DFT results

Within revTPSS, Pd2Cu [P-3m1, no. 164] is found to have a unit-cell volume (Z = 1) of 40.77 Å³ and a volume per atom of 13.59 Å³.
Within r2SCAN0, DyTiSbO6 [P312, no. 149] is found to have a unit-cell volume of 110.2 Å³ and a number of formula units Z of 1.
Within PET-OMat-S (machine-learned potential), ordered Cd0.5Zn0.5Te [R3m, no. 160] is found to have a unit-cell volume (hexagonal axes) of 394.7 Å³ and a number of atoms in the cell of 12.
Within r2SCAN+rVV10, YSbCl6 [R-3, no. 148] is found to have a unit-cell volume (hexagonal axes) of 651.6 Å³ and a number of formula units Z of 3.
Rb2HOCl [P21/m] was studied in SevenNet-0 (machine-learned potential), where its unit-cell volume equals 256.6 Å³ and its number of atoms in the cell equals 10.
Within PBEsol, MnCo6 [Cmcm] (remark: doubtful) is found to have a unit-cell volume (28 atoms) of 296.3 Å³.
Hg5Sn [R32, no. 155] was studied in r2SCAN (remark: doubtful: it relaxed to a cell whose proportions differ from the given one's by over 8%), where its unit-cell volume (hexagonal axes, Z = 3) equals 467.8 Å³ and its volume per atom equals 25.99 Å³.
Within r2SCAN, aluminium arsenate [I-4, no. 82] is found to have a unit-cell volume of 195.6 Å³ and a number of atoms in the cell of 12.
Pb5Ge4Si7 [Pm, no. 6] was studied in PET-MAD-S 1.6 (machine-learned potential), where its unit-cell volume (Z = 1) equals 421.4 Å³.
Within PBEsol, Cs2LiGaF6 [P-3m1, no. 164] is found to have a unit-cell volume (Z = 1) of 168.6 Å³.
dihafnium selenide [P63/mmc, no. 194] was studied in r2SCAN, where its unit-cell volume equals 125.3 Å³ and its number of atoms in the cell equals 6.
Within PBEsol, Lu3Pb7 [Cmmm, no. 65] is found to have a unit-cell volume of 536.9 Å³ and a number of formula units Z of 2.